{"formula": "Mg3RhCu2In3", "sg": "P-62m", "case": "(10-10) surface, 6.6 Å film", "xc": "SOGGA", "calculated band gap Eg [eV]": 0.0}
{"formula": "Cu3CoS4", "sg": "P-43m", "xc": "r²SCAN+SOC", "μ_orb of Cu (spins ∥ c) [Bohr magnetons]": 0.006, "μ_orb of Co (spins ∥ c) [Bohr magnetons]": 0.057, "μ_orb of S (spins ∥ c) [Bohr magnetons]": 0.003, "μ_orb of Cu (spins ∥ a) [Bohr magnetons]": 0.005}
{"formula": "Mg3Zr4NbN8", "sg": "R-3m", "xc": "r2SCAN", "smallest eigenvalue of the plasma frequency tensor [eV]": 3.79, "intermediate principal plasma energy normalized to the largest": 1, "solar absorptance of a flat surface [%]": 55, "visible light transmittance of a film 200 nm thick [%]": 4, "Q_LSP (−ε′/ε″) at 555 nm": 0.00, "555 nm reflectivity [%]": 11}
{"formula": "Re2O5(SO4)2", "sg": "Pba2", "xc": "r²SCAN+rVV10", "specific heat cv at 298 K [J g⁻¹ K⁻¹]": 0.427}
{"formula": "SnVAsO6", "sg": "P312", "xc": "r2SCAN", "remark": "not the ground state", "net spin moment [μB per atom]": 0.2}
{"formula": "chalcopyrite CdSiAs2", "sg": "I-42d", "case": "As on Cd's site", "xc": "r²SCAN with HSE06 band edges", "zero-phonon line energy E_ZPL for capture of a hole by the defect with charge 0 [eV]": 0.87, "reorganization energy for hole capture by the q = 0 defect [eV]": 0.38, "average vibrational quantum for hole capture by a center of charge 0 [meV]": 20, "lower limit of the Huang-Rhys parameter for hole capture at q = 0": 19.1, "classical nonradiative hole-trapping barrier (defect charge 0 before capture) [eV]": 0.16, "PL peak position for radiative hole capture by the 0 charge state [eV]": 0.49}
{"formula": "AuGe4Te5", "sg": "I4/mmm", "xc": "r²SCAN+rVV10", "bare intraband plasma frequency ħω_p [eV]": 4.08, "minimum unscreened plasma energy over polarizations [eV]": 3.51, "lowest bulk plasmon energy [eV]": 16.90, "Q_LSP (−ε′/ε″) at 633 nm": 0.93, "solar-weighted absorptance of an optically thick sample [%]": 23, "daylight transmittance of a 10 nm film [%]": 10}
{"formula": "BiCrO3", "sg": "R3c", "xc": "PBEsol", "wavenumber of the lowest-lying optical phonon at the Brillouin zone centre (negative if imaginary) [cm⁻¹]": 83.34}